Simulation summary

Compound & Symmetry & Theory & Result \\
\hline
LiCmOSe & #129 & r2SCAN meta-GGA & electron effective mass in the ab plane 0.29 m0; electron m* (∥ c) 0.91 m0 \\
B$_{2}$Ni$_{3}$O$_{8}$Pt & #12 & r2SCAN+U & electron mass parallel to the b-axis 5.0 m0 \\